At the DFT (r2SCAN) level, RuFeMn8Ti10 in I4/mmm, tetragonal (remark: doubtful) shows a unit-cell volume of 549.4 Å³ and a number of atoms in the cell of 40. At the DFT-PBEsol level, LuFrO2 in P63/mmc, hexagonal shows a volume of the unit cell (8 atoms) of 143.5 Å³. According to PET-OMat-S (machine-learned potential), PdRuSc2 in P4/mmm, tetragonal has a unit cell volume (Z = 1) of 69.37 Å³. According to rev-vdW-DF2, TaNaOCl4 in C2/m, monoclinic has a volume of the unit cell (Z = 2) of 315.0 Å³. At the DFT (r2SCAN) level, WRe2Fe2CoP3 in Pnma shows a conventional cell volume of 422.6 Å³ and a number of formula units Z of 4. At the DFT (r2SCAN) level, Mn2Se3 in R3m, rhombohedral shows a cell volume (hexagonal axes) of 321.9 Å³, a number of atoms in the cell of 15 and a volume per atom of 21.46 Å³. According to GFN1-xTB (tight binding), Ga3P2As in Imm2, orthorhombic has a unit cell volume of 275.1 Å³, a number of formula units Z of 2 and a volume per atom of 22.93 Å³. According to DFT (r2SCAN), Mn6ScCa2Si6 in I4/mmm, tetragonal has a cell volume V of 504.9 Å³ and a number of atoms in the cell of 30. At the DFT (r2SCAN) level, EuCa3N2H2 in C2/m, monoclinic shows a cell volume (Z = 2) of 259.8 Å³ and a volume per atom of 16.24 Å³. According to rVV10, Kr in Im-3m has a unit cell volume (2 atoms) of 86.69 Å³ and a volume per atom of 43.35 Å³. At the DFT (r2SCAN) level, Sn4CuAuPd2 in P-3m1, trigonal shows a volume of the conventional unit cell of 162.5 Å³, a number of formula units Z of 1 and a volume per atom of 20.31 Å³. According to PET-MAD-S 1.6 (machine-learned potential), AlIn4N5 in Imm2, orthorhombic has a unit cell volume of 288.3 Å³, a number of atoms in the cell of 20 and a volume per atom of 14.41 Å³. At the DFT-PBEsol level, ZnCdSiTe4 in C2, monoclinic shows a unit cell volume of 438.3 Å³ and a number of formula units Z of 2. According to DFT (r2SCAN), Ti2PtSiGe in Pmc21 has a conventional cell volume (10 atoms) of 152.1 Å³. According to MACE-MPA-0 (machine-learned potential), TiNb4 in I4/m has a cell volume of 181.1 Å³ and a number of formula units Z of 2. According to r2SCAN+D3(BJ), C34H22S4 in C2/m, monoclinic has a volume of the unit cell (Z = 2) of 1286 Å³. At the OFR2 level, W6CoPtNi4 in Amm2 shows a unit-cell volume of 320.1 Å³ and a number of atoms in the cell of 24. At the DFT (r2SCAN) level, ZrCuKS3 in Cmcm, orthorhombic shows a unit cell volume (Z = 4) of 519.4 Å³ and a volume per atom of 21.64 Å³. At the PET-OMat-S (machine-learned potential) level, Hf2V in P-3m1 shows a cell volume (6 atoms) of 118.2 Å³. According to PET-OMat-S (machine-learned potential), AlScN2 in P4/mmm, tetragonal has a unit cell volume of 40.83 Å³ and a number of atoms in the cell of 4. At the rVV10 level, ZrWSTe3 in P3m1, trigonal shows a cell volume of 157.6 Å³ and a number of atoms in the cell of 6. At the DFT (r2SCAN) level, MnPd4Cu4 in I4/mmm shows a conventional cell volume (Z = 2) of 241.0 Å³. According to DFT (r2SCAN), HfBe2 in P6/mmm has a unit cell volume (Z = 1) of 39.18 Å³ and a volume per atom of 13.06 Å³. According to DFT-PBEsol, NiNbGe in P-62m, hexagonal has a unit-cell volume (Z = 3) of 125.8 Å³. According to TM, InWTi2 in P4/mmm, tetragonal has a volume of the unit cell (Z = 1) of 68.81 Å³ and a volume per atom of 17.20 Å³. At the MACE-MPA-0 (machine-learned potential) level, InGa3O6 in P1, triclinic shows a cell volume of 122.4 Å³ and a number of formula units Z of 1. According to DFT (LDA), GaCuPt2 in P4/mmm, tetragonal has a unit cell volume of 54.13 Å³, a number of formula units Z of 1 and a volume per atom of 13.53 Å³. According to PET-OMAD-S (machine-learned potential), Sn2Rh in Fm-3m, cubic has a unit cell volume (Z = 4) of 251.9 Å³. According to DFT-PBE, epsilon-FeSi in P213 has a unit cell volume of 88.00 Å³ and a number of formula units Z of 4. According to DFT (r2SCAN), zircon-type hafnium orthosilicate has a unit cell volume (24 atoms) of 258.7 Å³. According to DFT (r2SCAN), TaSiO4 in P3, trigonal has a conventional cell volume of 506.5 Å³ and a number of atoms in the cell of 36. According to r2SCAN+rVV10, NbCo2Se2 in Pnma, orthorhombic has a volume of the conventional unit cell (Z = 8) of 689.2 Å³ and a volume per atom of 17.23 Å³.